DFT results

Within DFT-PBEsol, monoclinic Ag2Ga2SeSTe2 in C2 (-0.5% (001) biaxial strain) is found to have a lowest optical phonon frequency at Γ (imaginary shown as negative) of 25.58 1/cm. Within DFT (r2SCAN), Pd$_7$Y$_3$P$_4$ in C2/m is found to have a lightness in the CIE L*a*b* color space of 71, an a* value of 0.00, a colour coordinate b* of -1 and a colour coordinate C* (CIELAB) of 1. Within DFT (r2SCAN), Nb6GaSb in Pm-3 is found to have a second-order elastic constant C$_{11}$ of 301 GPa, a second-order elastic constant C$_{12}$ of 113 GPa and a second-order elastic constant C$_{44}$ of 45.1 GPa. Within DFT (LDA), CdCu$_2$SiSSe$_3$ in Cm is found to have a lowest optical phonon frequency at Γ (imaginary shown as negative) of 50.05 1/cm. KCN7 in P21/c was studied in DFT (r2SCAN), where its Froehlich coupling parameter of the electron polaron equals 12.2 and its average longitudinal optical (LO) phonon energy equals 21 meV. Within DFT-PBEsol, Cd$_3$MgS$_2$Se$_2$ in R3m (ε$_{biax}$ = +2% in the (0001) plane) is found to have a total energy per atom referenced to zero strain of 6.330 meV atom⁻¹ and a mean in-plane stress σ$_∥$ (positive = tensile) of 2.423 GPa. Within r2SCAN with HSE06 band edges, interstitial O in PbSb2O6-type CaSb2O6 in P-31m (in the growth that favours it most) is found to have a formation energy at the VBM for charge state 0 of 3.12 eV, a formation energy at the VBM for charge state -1 of 7.16 eV and a formation energy at the VBM for charge state -2 of 10.79 eV. The (110) surface of Ca2ZrTiGe2O10 in P-1 (ending in O over O, O, O and Ca2ZrTiGe2O2, from the bulk band edges) was studied in DFT (r2SCAN), where its valence band maximum below the vacuum level equals 7.39 eV. Within r2SCAN+U, Mn$_2$EuO$_5$ in Pbam is found to have a mean Bader basin volume V$_{Bader}$ of Eu of 14.5 Å³, a mean Bader basin volume V$_{Bader}$ of Mn of 7.8 Å³ and a mean Bader basin volume V$_{Bader}$ of O of 12.2 Å³. V$_2$CuTe$_4$ in Pm was studied in DFT (r2SCAN), where its net magnetic moment μ equals 0.52 μ_B/atom. VWRu2 in P4/mmm was studied in DFT (r2SCAN), where its resistivity–mean free path product along the worst axis equals 20.1 ×10⁻¹⁶ Ω m². W$_2$ZnCuO$_8$ in P1 (T/K = 300) was studied in DFT (r2SCAN), where its median velocity of phonons carrying heat along the best-conducting direction equals 2.3 km/s and its median lifetime of heat-carrying phonons along the direction of highest thermal conductivity equals 8.4 ps.